{"compound": "arsenic triselenide", "space_group": "Pnma, #62", "system": "carriers: electrons", "method": "HSE06", "HSE06 electron effective mass along the lightest direction [m_0]": 0.12, "me* (HSE06, heaviest direction) [m_0]": 5.39, "assured HSE06 electron DOS effective mass [m_0]": 1.41, "n-type Fermi surface complexity factor Nv*K* from HSE06": 10.2, "assured electron complexity factor (HSE06)": 10.2, "smallest HSE06-calculated vertical energy difference between the electron band and the next band near the CB edge [eV]": 0.00}
{"compound": "GaBiGe10O24", "space_group": "Cmm2, #35", "system": "carriers: electrons", "method": "HSE06", "HSE06 electron effective mass along the lightest direction [m_0]": 0.29, "me* (HSE06, heaviest direction) [m_0]": 0.88, "conduction-band DOS effective mass from HSE06 [m_0]": 0.46, "assured HSE06 electron DOS effective mass [m_0]": 0.46, "n-type Fermi surface complexity factor Nv*K* from HSE06": 1, "assured electron complexity factor (HSE06)": 1}